Computed values

Formula, Symmetry, Case, Method, Remark, Result, measured
CuInSn, P4_2/mmc, -, PET-OMat-S (machine-learned potential), -, ΔEf -0.01 eV/atom, -
Zn0.0625Mg0.9375S/Ge on GaAs(110), -, -, HSE06 + spin-orbit coupling, -, valence band step from the second layer to the first layer -3.188 eV; theoretical band gap Eg of the first layer 4.372 eV; theoretical band gap Eg of the second layer 0.711 eV, -
BaSrO2, R-3m, -, r2SCAN+rVV10, -, total magnetic moment per atom 0.00 μ_B/atom, -
PdSe6I2, P-1, "2D sheet, 1 ML", rVV10, doubtful: it relaxed to a cell whose proportions differ from the given one's by over 8%, energy of cleavage 0.46 J m⁻², -
HfNbRu2, Pmma, -, DFT (r2SCAN), -, total ms (with SOC) 0.28 μB per formula unit, -
Fe4CoB2Si, Fmmm, "Ga substituting for B, 1 in 8", DFT (r2SCAN), -, lattice parameter a 8.071 angstrom; b-axis lattice constant 7.894 angstrom; cell length c 10.09 angstrom; average distance from the impurity site to the 9 nearest atoms 2.342 angstrom; atomic volume change ΔΩ/Ω0 3.636 %, -
CaTiS3, Pnma, -, DFT (r2SCAN), -, "hole effective mass along b 0.25 mₑ; c-axis hole mass mh,c 0.42 mₑ; a-axis hole effective mass 0.55 mₑ", -
MgTiZn2, P4/mmm, "(111) surface plane, MgTiZn2 termination above MgTiZn2", DFT (r2SCAN), -, out-of-plane displacement of outer titanium atoms (positive away from the slab centre) -0.20 angstrom; out-of-plane displacement of outer zinc atoms (positive away from the slab centre) -0.01 angstrom; out-of-plane displacement of outer magnesium atoms (positive away from the slab centre) 0.31 angstrom, -
altaite (PbTe), -, +2.4% uniaxial strain parallel to [111], SevenNet-0 (machine-learned potential), -, E_strain 2.144 meV atom⁻¹; stress along the uniaxial loading direction (positive for tension) 0.826 GPa, -
Co6CuGa5, Immm, -, DFT (r2SCAN), -, principal EFG component Vzz at the Cu site -0.20 ×10²¹ V/m²; ηQ(Cu) 0.06; absolute value of eQV_zz/h at the copper nucleus 1.09 MHz; highest NQR transition frequency for Cu 0.543 MHz, -
LaMg6Ge2, P4/mmm, -, DFT (r2SCAN), -, volume 22.4 A^3/atom, -
EuAu2Al2, P4/nmm, -, DFT (r2SCAN), -, logarithmic volume derivative of the magnetic moment 0.01; inverse volume compressibility 88.7 GPa, -
triphylite (LiFePO4), -, -, r2SCAN+U shifted to the HSE06 gap, -, zero-frequency electronic refractive index 1.71; ion-clamped dielectric constant 2.91; index of refraction n for 589 nm light 1.72; Δn (long-wavelength limit) 0.014; 589 nm birefringence 0.013; Abbe number 57, "refractive index 1.7 (triphylite, at 589 nm, greatest principal value), size of the birefringence 0.008 (triphylite)"
olivine-type Mg2SiS4, Pnma, "Si on Mg's site, site 4a at 0 0 0, in the growth that favours it most", r2SCAN with HSE06 band edges, -, "defect formation energy ΔHD,q (q = +2, EF = EV) -1.75 eV; defect formation energy ΔHD,q (q = +1, EF = EV) -0.11 eV; defect formation energy ΔHD,q (q = 0, EF = EV) 1.84 eV; defect formation energy ΔHD,q (q = -1, EF = EV) 6.12 eV; defect formation energy ΔHD,q (q = -2, EF = EV) 10.21 eV", -
C26H42N4, P-1, -, r2SCAN+rVV10, -, elastic stiffness constant C44 5.3 GPa; elastic stiffness constant C55 6.2 GPa; elastic stiffness constant C66 7.0 GPa; elastic stiffness constant C14 0.9 GPa; elastic stiffness constant C15 0.5 GPa; elastic stiffness constant C16 0.5 GPa, -
Y2ZrPd9, P4/mmm, -, DFT (r2SCAN), -, Y 4d contribution to N(EF) in states per eV per Y atom 0.32; Zr 4d contribution to N(EF) in states per eV per Zr atom 0.45; Pd 4d contribution to N(EF) in states per eV per Pd atom 0.063, -